monoclinic VGaO₄ [C2/m], electrons
functional: HSE06+SOC
Seebeck coefficient at 900 K and a carrier concentration of 1e+18 cm⁻³: -852 μV/K
Seebeck coefficient at 900 K and a carrier concentration of 1e+19 cm⁻³: -654 μV/K
Seebeck coefficient at 900 K and a carrier concentration of 1e+20 cm⁻³: -455 μV/K
Seebeck coefficient at 900 K and a carrier concentration of 1e+21 cm⁻³: -255 μV/K

cubic ordered Cd₀.₇₅Zn₀.₂₅Te [P4̄3m], holes
functional: r²SCAN+SOC
Seebeck coefficient at 900 K and a carrier concentration of 1e+18 cm⁻³: 623 μV/K
Seebeck coefficient at 900 K and a carrier concentration of 1e+19 cm⁻³: 430 μV/K
Seebeck coefficient at 900 K and a carrier concentration of 1e+20 cm⁻³: 239 μV/K
Seebeck coefficient at 900 K and a carrier concentration of 1e+21 cm⁻³: 95 μV/K

RuGa2 [Fddd], electrons
functional: r²SCAN+SOC
remark: The undoped crystal's own electrons and holes change the coefficient by 10 μV/K or more up to 10¹⁸ per cm³ at 300 K, up to 10²⁰ at 600 K and up to 10²⁰ at 900 K, and the second set's often at heavier doping and lower temperature too. Those values, of which some even have their sign reversed, hang on the gap, and on giving electrons and holes the same relaxation time. HSE06 gives these bands a gap of 0.59 eV
Seebeck coefficient at 900 K and a carrier concentration of 1e+18 cm⁻³: 137 μV/K
Seebeck coefficient at 900 K and a carrier concentration of 1e+19 cm⁻³: 101 μV/K
Seebeck coefficient at 900 K and a carrier concentration of 1e+20 cm⁻³: -253 μV/K
Seebeck coefficient at 900 K and a carrier concentration of 1e+21 cm⁻³: -220 μV/K

orthorhombic AlMgON [Pca2₁], holes
functional: HSE06+SOC
Seebeck coefficient at 900 K and a carrier concentration of 1e+18 cm⁻³: 733 μV/K
Seebeck coefficient at 900 K and a carrier concentration of 1e+19 cm⁻³: 535 μV/K
Seebeck coefficient at 900 K and a carrier concentration of 1e+20 cm⁻³: 337 μV/K
Seebeck coefficient at 900 K and a carrier concentration of 1e+21 cm⁻³: 147 μV/K